Calculated properties

Sr₂GaAlSe₅ [Cmc2₁], Ga-on-Al antisite (GaAl)
functional: r²SCAN+rVV10 with HSE06 band edges
transition level above valence band (+1/0): 0.23 eV
transition level below conduction band (+1/0): 2.04 eV
transition level above valence band (0/-1): 1.96 eV
transition level below conduction band (0/-1): 0.30 eV

MgMo2O4 [Fd-3m]
functional: MS-PBEl
density of states within about 0.4 eV of the Fermi level: 0.481 states/eV per atom

Mg₈V₅O₁₆ [C2/m]
functional: r2SCAN
net magnetic moment: 0.00 μB/atom

MnCu₇ [Fm3̄m]
functional: r2SCAN
net magnetic moment: 0.00 μB/atom

Mg₂AgGaS₄ [I4̄2m]
functional: PBEsol
onset of strong absorption (10 per μm): 3.114 eV
reflectance at 589 nm: 21.20 %
refractive index at 589 nm: 2.706
extinction coefficient at 589 nm: 0.037
refractive index at 193 nm: 2.613
extinction coefficient at 193 nm: 1.676

Au3Cu on AlN(000-1)
functional: r2SCAN
interface energy: 1.70 J/m²

Ba₂CuTaS₅ [Cmc2₁]
functional: r2SCAN
band centre from the Fermi level (filled shells, S 3p): -2.81 eV

Ti₂RhIrAs₂ [Pm], S on the As site (SAs), 1b lattice site, (x, y, z) = (0.12, 0.5, 0.88), growth limit where this defect forms most easily
functional: r²SCAN with HSE06 band edges
remark: further charges may be stable
formation energy with Fermi level in mid gap: 1.71 eV

ordered CaCuCrTe₀.₅S₂.₅ [Pm]
functional: SCAN+rVV10
largest spin moment on one atom: 3.047 μB

CrGa₄(3 1 0) [Im3̄m], nonmagnetic calculation
functional: r2SCAN
work function: 3.91 eV

Pd2RhTe4 [C2/m]
functional: r2SCAN
electrons per atom (filled shells, Pd 4d): 9.2
band centre from the Fermi level (filled shells, Pd 4d): -3.45 eV
electrons per atom (filled shells, Rh 4d): 8.4
band centre from the Fermi level (filled shells, Rh 4d): -2.78 eV
electrons per atom (filled shells, Te 5s): 1.8
band centre from the Fermi level (filled shells, Te 5s): -11.96 eV

Ti₅TaIr₂ [P4̄m2]
functional: r2SCAN
elastic constant (C11): 301 GPa
elastic constant (C12): 127 GPa
elastic constant (C13): 139 GPa
elastic constant (C33): 305 GPa
elastic constant (C44): 44.1 GPa
elastic constant (C66): 36.2 GPa

Ba5Bi2O2 [P4/mmm], electrons
functional: r²SCAN + spin-orbit coupling
remark: The undoped crystal's own electrons and holes change the coefficient by 10 μV/K or more up to 10¹⁸ per cm³ at 300 K, up to 10¹⁹ at 600 K and up to 10²⁰ at 900 K, and the second set's often at heavier doping and lower temperature too. Those values, of which some even have their sign reversed, hang on the gap, and on giving electrons and holes the same relaxation time. r2SCAN usually makes a gap too narrow. HSE06 gives these bands a gap of 0.16 eV
Seebeck coefficient at 900 K (doping 1e+19 per cm³): -45 μV/K
Seebeck coefficient at 900 K (doping 1e+20 per cm³): -123 μV/K

Cs₂NbSBr₅ [I4mm]
functional: r²SCAN+rVV10
hole mass (in the ab plane): 3.0 m_e
hole mass (along c): 1.1 m_e

Cr2Rh5Ge [Pbam]
functional: r2SCAN
states at the Fermi level: 0.81 per eV per atom

YZrSn [P4/nmm]
functional: r2SCAN
states at the Fermi level per eV per atom of its element (Y 4d): 0.61
states at the Fermi level per eV per atom of its element (Zr 4d): 0.95
states at the Fermi level per eV per atom of its element (Sn 5s): 0.006
states at the Fermi level per eV per atom of its element (Sn 5p): 0.17